SrYPt2Ga2 (No. 164)
functional: r²SCAN+SOC
conventional cell volume (6 atoms): 131.7 Å³

Ga3As2Sb (P3m1)
functional: DFT (LDA)
volume of the unit cell (Z = 1): 144.6 Å³

Ca4ZnAg (I422)
functional: PET-OMat-S (machine-learned potential)
unit cell volume: 376.1 Å³
number of atoms in the cell: 12
volume per atom: 31.34 Å³

HfWAs2 (Pmc21)
functional: PET-OMAD-S (machine-learned potential)
unit cell volume (8 atoms): 141.2 Å³
volume per atom: 17.65 Å³

Co5Mo3 (No. 123)
functional: PET-OMat-S (machine-learned potential)
unit cell volume (Z = 1): 100.5 Å³
volume per atom: 12.57 Å³

V3WO8 (Cmmm)
functional: DFT-PBEsol
conventional cell volume: 242.3 Å³
number of atoms in the cell: 24

LiBF4 (No. 4)
functional: DFT-r2SCAN
volume of the unit cell: 374.4 Å³
number of atoms in the cell: 36
volume per atom: 10.40 Å³

UWN4 (No. 123)
functional: DFT-r2SCAN
cell volume (6 atoms): 65.48 Å³

Ca3LaSe4 (No. 65)
functional: DFT-PBEsol
volume of the unit cell (16 atoms): 412.4 Å³

CuScW2O8 (No. 3)
functional: DFT-PBE
unit cell volume (12 atoms): 141.0 Å³

TlCu2NbS4 (No. 40)
functional: r²SCANh
unit cell volume (32 atoms): 754.9 Å³

VGaF3 (No. 221)
functional: DFT-r2SCAN
conventional cell volume: 69.72 Å³
number of formula units Z: 1
volume per atom: 13.94 Å³

ordered ZrNBr0.25Cl0.25I0.5 (No. 42)
functional: HSE06+D3
unit-cell volume (48 atoms): 1100 Å³

CaFeNiSi2 (No. 22)
functional: SevenNet-0 (machine-learned potential)
unit cell volume: 919.6 Å³
number of formula units Z: 12

BaZnCd (No. 12)
functional: DFT-PBEsol
volume of the conventional unit cell (12 atoms): 326.7 Å³

ZrNb2Te6 (No. 162)
functional: rVV10
conventional cell volume: 259.5 Å³
number of formula units Z: 1
volume per atom: 28.84 Å³